DFT results

Ni<sub>5</sub>Y<sub>12</sub>Si<sub>2</sub> (Imm2) / DFT-r2SCAN / unit cell volume (38 atoms): 915.8 Å³
TaSi5Ge6 (Pmm2) / GFN1-xTB (tight binding) / unit cell volume (12 atoms): 275.6 Å³ / volume per atom: 22.97 Å³